First-principles data

ordered Rb0.5Na0.5NpBr4 in P-1, #2 by r²SCAN+rVV10 => m_e* along c 12 m0
Co1 Nd2 O6 Pt1 in P2_1/c, #14 by r²SCAN+U => effective electron mass in the b direction 1.7 m0, electron mass 10° off the a-axis 3.0 m0, effective electron mass at 10° to the ab-plane normal 6.1 m0
Fe1 O8 Pb2 Pu1 in Cmmm, #65 by r²SCAN => m_e* along c 0.81 m0, effective electron mass in the b direction 24 m0, electron effective mass m_e* along the a direction 24 m0
As1 Ba1 Cu1 in I4_1md, #109 by r²SCAN+rVV10 => electron effective mass in the ab plane 0.15 m0, m_e* along c 0.099 m0
Cl4 Cs2 F2 Hf1 in C2/m, #12 by r²SCAN+rVV10 => effective electron mass in the b direction 1.0 m0, electron mass 23° off the c-axis 12 m0
C11H21O2P in P-1, #2 by r²SCAN+rVV10 => electron effective mass m_e* at 3° to [1−11] 13 m0, electron effective mass m_e* at 14° to [110] 22 m0, electron effective mass m_e* at 32° to [10−1] 40 m0
ordered Hg0.5Cd0.5Se0.5S0.5 in R3m, #160 by r²SCAN+rVV10 => electron effective mass in the ab plane 0.035 m0, m_e* along c 0.067 m0
Ba2 F6 O1 Ti1 in Cc, #9 by r²SCAN => m_e* along c 14 m0
Hg2 Mg1 Te3 in Cc, #9 by r²SCAN+rVV10 => electron effective mass m_e* at 14° to [101] 0.077 m0, electron effective mass m_e* at 14° to [10−1] 0.079 m0, effective electron mass in the b direction 0.081 m0
InGeTaO6 in P-31c by r²SCAN => electron effective mass in the ab plane 0.37 m0, m_e* along c 0.60 m0
C7H5O2I in P2_1, #4 by r²SCAN+rVV10 => effective electron mass in the b direction 3.5 m0, electron effective mass m_e* along the a direction 4.4 m0
Al1 Sb3 Sr3 in Pnma, #62 by r²SCAN+rVV10 => effective electron mass in the b direction 0.15 m0, electron effective mass m_e* along the a direction 0.82 m0, m_e* along c 2.0 m0
Cl6 Rb1 Sc1 Zn1 in P-31c, #163 by r²SCAN+rVV10 => electron effective mass in the ab plane 2.9 m0
Na1 Np1 O6 Pt1 in P-31c, #163 by r²SCAN => electron effective mass in the ab plane 33 m0
trinickel tellurate (Ni3TeO6) in R3, #146 by r²SCAN+U => electron effective mass in the ab plane 0.42 m0, m_e* along c 0.38 m0
Cs2Rb3NaCl6 in C2/m by r²SCAN+rVV10 => effective electron mass at 4° to the ab-plane normal 0.43 m0, electron mass 4° off the a-axis 0.44 m0, effective electron mass in the b direction 0.45 m0
O1 Sr3 Te2 in C2/c, #15 by r²SCAN+rVV10 => effective electron mass at 21° to the a* axis 0.56 m0, electron effective mass m_e* at 2° to [10−1] 0.84 m0, effective electron mass in the b direction 3.1 m0
Bi5 Cu2 Rb3 S10 in Pnnm, #58 by r²SCAN+rVV10 => m_e* along c 0.17 m0, electron effective mass m_e* along the a direction 22 m0
Sr2PdO3 in Immm by r²SCAN => effective electron mass in the b direction 0.18 m0, electron effective mass m_e* along the a direction 6.2 m0, m_e* along c 13 m0
Ru1 S1 Se1 in Fdd2, #43 by r²SCAN => electron effective mass m_e* along the a direction 0.41 m0, m_e* along c 0.45 m0, effective electron mass in the b direction 3.1 m0
O4 Pd1 Te1 in P2_1/c, #14 by r²SCAN => electron effective mass m_e* at 12° to [10−1] 0.46 m0, electron effective mass m_e* at 11° to [101] 0.78 m0, effective electron mass in the b direction 0.93 m0
B2 Ba2 O6 Sr1 in C2/m, #12 by r²SCAN => effective electron mass at 23° to the ab-plane normal 0.46 m0, electron effective mass m_e* at 2° to [10−1] 0.82 m0, effective electron mass in the b direction 0.94 m0
Ge2 Mg1 O5 in P-1, #2 by r²SCAN => effective electron mass along a direction 8° from [010] 0.32 m0, effective electron mass at 14° to the ab-plane normal 0.34 m0, effective electron mass at 28° to the a* axis 0.38 m0
BaY2PtO5 in P4/mbm by r²SCAN => electron effective mass in the ab plane 2.8 m0, m_e* along c 1.7 m0
Ac1 Na1 Po2 in R-3m, #166 by r²SCAN+rVV10 => electron effective mass in the ab plane 0.41 m0, m_e* along c 0.50 m0
Br8 Hg1 Sr3 in R-3m, #166 by r²SCAN+rVV10 => electron effective mass in the ab plane 0.43 m0, m_e* along c 0.53 m0
strontium gadolinium tantalate (Sr2GdTaO6) in C2/m, #12 by r²SCAN => effective electron mass in the b direction 0.46 m0, electron mass 3° off the c-axis 0.58 m0, effective electron mass at 3° to the a* axis 4.2 m0
Br3 Cu1 Li1 Na1 in P2_1/m, #11 by r²SCAN => effective electron mass in the b direction 0.35 m0, electron mass 6° off the a-axis 0.41 m0, effective electron mass at 6° to the ab-plane normal 0.58 m0
As1 C1 Cs2 Mn1 O7 in P2_1/m, #11 by r²SCAN+U => electron effective mass m_e* along the a direction 7.4 m0
C10H21ClCuN3Si in P-1 by r²SCAN+rVV10 => electron effective mass at 17° from the normal to the ac plane 1.6 m0, electron effective mass m_e* at 27° to [10−1] 2.8 m0, electron effective mass m_e* at 7° to [101] 3.0 m0
Ca2 Cu1 Fe1 O3 Se1 in P4/nmm, #129 by r²SCAN => electron effective mass in the ab plane 9.1 m0
La1 Li1 Pb1 Se3 in P2_1/m, #11 by r²SCAN+rVV10 => effective electron mass in the b direction 0.67 m0, electron mass 4° off the a-axis 1.4 m0, effective electron mass at 4° to the ab-plane normal 5.6 m0